First-principles data

| Compound | Symmetry | Case | Theory | Remark | Result |
|---|---|---|---|---|---|
| monoclinic Ba1 K1 O7 Si2 Y1 | P21/c, monoclinic | Na(Ba) center | r2SCAN with HSE06 band edges | further charges may be stable | unpaired-spin count for q = 0 1; unpaired-spin count for q = -1 0.00 |
| tetragonal ordered Mg0.4Cd0.6Te0.2S0.8 | I-4m2, tetragonal | F(Te) center | r2SCAN+rVV10 with HSE06 band edges | - | unpaired-spin count for q = +1 0.00; unpaired-spin count for q = 0 1; unpaired-spin count for q = -1 0.00 |